[PET-MAD-S 1.6 (machine-learned potential)] SnAu (space group Pm-3m): unit cell volume (2 atoms) = 43.18 Å³
[PET-OMat-S (machine-learned potential)] Cu2GaAl2 (space group P3m1): unit cell volume = 75.18 Å³, number of atoms in the cell = 5
[r2SCAN] half-Heusler MgAuSn: unit cell volume = 267.0 Å³, number of atoms in the cell = 12
[PET-OMat-S (machine-learned potential)] bcc aluminium: unit cell volume (2 atoms) = 34.23 Å³
[r2SCAN+rVV10] BAsSe3 (space group C2/m): unit cell volume (20 atoms) = 443.8 Å³, volume per atom = 22.19 Å³
[SevenNet-0 (machine-learned potential)] BaCr2As2 (space group I4/mmm) (remark: not the ground state): unit cell volume = 220.7 Å³, number of atoms in the cell = 10
[LDA] Ga5AlN6 (space group P31m): unit cell volume (Z = 1) = 135.5 Å³
[optB88-vdW] SnPtS4 (space group P-3m1): unit cell volume (6 atoms) = 127.4 Å³
[PBEsol] Ru2Ir2Co3 (space group Cm): unit cell volume (14 atoms) = 175.4 Å³, volume per atom = 12.53 Å³
[r2SCAN] PbZn4SeTe4 (space group R3m): unit cell volume (hexagonal axes, Z = 3) = 907.1 Å³
[PBE] In2GaSb3 (space group I-4m2): unit cell volume (Z = 2) = 411.7 Å³
[r2SCAN+rVV10] ScOCl (space group P-6m2): unit cell volume = 52.98 Å³, number of formula units Z = 1
[r2SCAN] ZrPt6Zn5 (space group Cmmm): unit cell volume (24 atoms) = 356.9 Å³
[r2SCAN+SOC] NbRhPtAg (space group I-4m2): unit cell volume (8 atoms) = 124.8 Å³, volume per atom = 15.60 Å³
[r2SCAN+U] Sr2NiIrO6 (space group R-3): unit cell volume (hexagonal axes, Z = 3) = 365.1 Å³, volume per atom = 12.17 Å³
[r2SCAN+rVV10] RbNaLiBi (space group R3m): unit cell volume (hexagonal axes) = 440.5 Å³, number of formula units Z = 3, volume per atom = 36.71 Å³
[PET-OMat-S+D3(BJ) (machine-learned potential)] α-dirubidium telluride (space group Pnma): unit cell volume (12 atoms) = 538.6 Å³, volume per atom = 44.88 Å³
[MACE-MPA-0+D3(BJ) (machine-learned potential)] GaAl2P3 (space group I-4m2): unit cell volume = 242.4 Å³, number of atoms in the cell = 12
[MACE-MPA-0 (machine-learned potential)] VAl3O6 (space group R3): unit cell volume (hexagonal axes) = 276.2 Å³, number of atoms in the cell = 30, volume per atom = 9.208 Å³
[r2SCAN] CaMg3Nb2N6 (space group P1): unit cell volume (12 atoms) = 156.8 Å³
[SevenNet-0 (machine-learned potential)] CdHgZn2S4 (space group P3m1): unit cell volume = 186.4 Å³, number of formula units Z = 1
[LDA] Nb2AsP (space group Imm2): unit cell volume = 128.1 Å³, number of atoms in the cell = 8
[HSE06] V2Pt3 (space group Cmcm): unit cell volume = 282.0 Å³, number of atoms in the cell = 20
[BLYP] TiOsTe (space group F-43m): unit cell volume (12 atoms) = 248.0 Å³
[r2SCAN+D3(BJ)] aluminium monotelluride (AlTe) (space group C2/m): unit cell volume (24 atoms) = 755.7 Å³, volume per atom = 31.49 Å³
[optB86b-vdW] BiRu3IrTe3Se4 (space group R3): unit cell volume (hexagonal axes) = 731.5 Å³, number of formula units Z = 3
[PBEsol] La3AuN3 (space group P4/mmm): unit cell volume (7 atoms) = 125.4 Å³
[HSE06] RbScO2 (space group R-3m): unit cell volume (hexagonal axes, 12 atoms) = 175.6 Å³
[r2SCAN] Na4Al3Si3O12(NO3) (space group Ccc2): unit cell volume (Z = 4) = 1431 Å³
[r2SCAN] CsK2Au5 (space group P6_3/mmc): unit cell volume (16 atoms) = 421.4 Å³
[rev-vdW-DF2] rhombohedral Bi2Te3 (space group R-3m): unit cell volume (hexagonal axes) = 527.8 Å³, number of atoms in the cell = 15, volume per atom = 35.19 Å³
[AM05] ScU3Co6Ge2 (space group P3m1): unit cell volume (Z = 1) = 166.1 Å³